Cu1 Ge1 Rh2 in Fm3̄m, ruthenium substituting for rhodium (Ru(Rh)), 1 in 16
functional: r2SCAN+rVV10
remark: doubtful
near-Fermi-level density of states (DOS, window half-width ≈ 0.4 eV): 0.461 states/eV per atom

As1 F1 Sr1 Ti1 in P4/nmm
functional: DFT (r2SCAN)
average Bader charge of Sr: 1.60 e
average Bader charge of Ti: 1.11 e
average Bader charge of As: -1.84 e
average Bader charge of F: -0.87 e

Ba2 Mg1 O6 Ru1 in Fm3̄m
functional: DFT (r2SCAN)
plasma energy: 1.41 eV
√⟨v_F²⟩: 1.34 ×10⁵ m/s
bulk resistivity × electron mean free path: 34.6 ×10⁻¹⁶ Ω m²
spin polarization P of the electric current: 100 %

La4 Mg3 Rh2 in P2/m
functional: DFT (r2SCAN)
average volume per atom: 27.9 Å3/atom

Co2 Fe4 Ge1 Si1 in P4̄m2
functional: DFT (r2SCAN)
volume-normalised absorption cross-section of a small spherical particle in water over 400–700 nm: 14 μm²/μm³
volume-normalised absorption cross-section of a small spherical particle in water over 700–1350 nm: 5.6 μm²/μm³

Al1 Cu2 Ga1 S4 in I4̄
functional: r2SCAN shifted to the HSE06 gap
real part of the refractive index at 589 nm with the electric field perpendicular to c: 2.62
refractive index n in the crystallographic c direction at λ = 589 nm: 2.61

ordered ZnTe₀.₅Se₀.₅(112̄0) surface in P3m1, Zn₂TeSe termination above Zn₂TeSe
functional: r2SCAN+rVV10
half the trace of the surface stress tensor (tensile positive): 0.4 N/m

S1 Y1 Zr1 in P4/nmm
functional: DFT (r2SCAN)
closest Zr–S contact distance: 2.68 angstrom
closest Y–S contact distance: 2.78 angstrom

SBT in Cmc2₁
functional: r2SCAN+rVV10
electron band mass: 0.98 m₀

Ca1 F8 Sr1 Zn2 in I4̄
functional: DFT (r2SCAN)
vibrational free energy at 50 K: 45 meV atom⁻¹
vibrational free energy at 100 K: 42 meV atom⁻¹
vibrational free energy at 200 K: 28 meV atom⁻¹
vibrational free energy at 298 K: 4 meV atom⁻¹
vibrational free energy at 600 K: -109 meV atom⁻¹
vibrational free energy at 1000 K: -316 meV atom⁻¹

C1 Hf1 N3 Nb3 in P3m1, on the lattice of HfZr3CN3
functional: DFT-PBEsol
phonon contribution to the basal-plane electrical resistivity at room temperature: 58.65 micro-ohm cm
e-ph resistivity at room temperature (I ∥ c): 31.50 micro-ohm cm
λep: 0.553
conduction-electron mean free path at room temperature: 4.049 nm

rock salt-derived Mg₂NbN₃ in C2/m
functional: r2SCAN with spin–orbit coupling
energy separation of the spin-split valence bands: 0.00 meV
linear spin-splitting coefficient for holes: 0.00 eV Å
conduction-band spin splitting: 0.00 meV
conduction-band spin-splitting coefficient α: 0.00 eV Å

B4 Cu3 O11 Pb2 in P2/c
functional: r2SCAN shifted to the HSE06 gap
static refractive index n(0): 1.89
high-frequency dielectric constant: 3.59
589 nm refractive index: 1.93
birefringence Δn at long wavelengths: 0.096
optical anisotropy Δn (589 nm): 0.106
Abbe coefficient: 31

zinc-blende InAs in F-43m, Ge on In's site
functional: hybrid DFT (HSE06)
E(+1/0) - E_VBM: 0.43 eV
E_CBM - E(+1/0): 0.00 eV

Ir1 O6 Sb1 Sr1 in P3̄1c
functional: DFT (r2SCAN)
formation enthalpy: -1.71 eV atom⁻¹

C₁₈H₁₆F₄N₂ in P1̄
functional: hybrid DFT (HSE06)
calculated band-gap energy: 4.18 eV

Ga2 Ni9 Ta1 in P4/mmm
functional: DFT (r2SCAN)
ε2 at 3 eV excluding the intraband (Drude) term: 15
ε2 at 5 eV excluding the intraband (Drude) term: 7.9

orthorhombic magnesium silicon nitride, iron substituting for magnesium (Fe(Mg)), in the growth that favours it most
functional: r2SCAN with HSE06 band edges
formation energy (charge +2, Fermi level at VBM): -0.99 eV
formation energy (charge +1, Fermi level at VBM): -1.14 eV
formation energy (charge 0, Fermi level at VBM): 0.94 eV
formation energy (charge -1, Fermi level at VBM): 5.25 eV
formation energy (charge -2, Fermi level at VBM): 11.20 eV

Fe2 Mo1 Ta4 W1 in P4/mmm, 1 + 1 superlattice
functional: DFT-PBEsol
density: 15.21 g/cm³
average nearest-neighbor distance: 2.690 angstrom
cell parameter a: 3.138 angstrom
c: 12.36 angstrom
average distance between Mo and its 8 nearest neighbours: 2.726 angstrom
average distance between W and its 8 nearest neighbours: 2.741 angstrom

C₁₂H₈Cl₂CoN₄ in Fdd2
functional: r2SCAN+rVV10
c-axis hole effective mass: 9.3 m₀

Cr2 Si1 in Cmcm
functional: DFT (r2SCAN)
formation enthalpy: -0.13 eV atom⁻¹

Ag1 La1 Mn1 Si2 in I4̄m2
functional: DFT (r2SCAN)
real part of the dielectric constant at a wavelength of 633 nm: 6.1
ε2 at 633 nm: 18

Ag2 Ba1 Ge1 S2 Se2 in C2
functional: r2SCAN and r2SCAN+rVV10
highest polar LO phonon frequency: 398 cm-1

H1 O5 S1 Sc1 in C2/c
functional: r2SCAN shifted to the HSE06 gap
real part of the refractive index at 589 nm with the electric field 29° off the a axis: 1.64
index of refraction for b-polarized light (589 nm): 1.68
principal index of refraction at λ = 589 nm with vibration direction 59° from c: 1.69

zinc orthotellurate in R3̄
functional: DFT (r2SCAN)
formation enthalpy: -1.44 eV atom⁻¹

O12 Rb2 Sb3 U1 in R3̄m
functional: DFT (r2SCAN)
Js: 0.040 T
spin polarization at the Fermi level: -91 %

CdAl4Sb4S in R3m, Fe on Al's site, site 3a at 0 0 0.39
functional: r2SCAN+rVV10 with HSE06 band edges
no. of unpaired electrons for defect charge 0: 5
no. of unpaired electrons for defect charge -1: 4

half-Heusler MgCuSb in F-43m
functional: DFT (r2SCAN)
density: 5.88 g/cm³
formation energy ΔEcp relative to the most competing phases: -50 meV atom⁻¹
atomisation energy per atom: 3.05 eV atom⁻¹
density of states at the Fermi level: 0.11 per eV per atom

Cd1 Ga1 P1 S1 in R3m, vacancy on the phosphorus sublattice (V(P))
functional: r2SCAN with HSE06 band edges
remark: further charges may be stable
E(+3/+1) - E_VBM: 0.55 eV
E_CBM - E(+3/+1): 1.58 eV
E(+1/0) - E_VBM: 1.23 eV
E_CBM - E(+1/0): 0.90 eV
E(0/-1) - E_VBM: 1.40 eV
E_CBM - E(0/-1): 0.73 eV

Al2 Pd5 Si1 in Pbam
functional: DFT (r2SCAN)
Vzz at the Al nucleus: 1.63 ×10²¹ V/m²
EFG asymmetry parameter η at the Al site: 0.16
abs(CQ) for Al: 5.77 MHz
highest nuclear quadrupole resonance frequency of aluminum: 1.72 MHz
Vzz at the Si nucleus: 2.73 ×10²¹ V/m²
EFG asymmetry parameter η at the Si site: 0.64

Ge1 Hf1 Rh5 in P4/mmm
functional: DFT (r2SCAN)
Bader volume averaged over Hf sites: 11.8 Å3
Bader volume averaged over Rh sites: 16.6 Å3
Bader volume averaged over Ge sites: 12.0 Å3

Zr3O in R32
functional: DFT (r2SCAN)
intrinsic resistivity at 300 K: 100.0 micro-ohm cm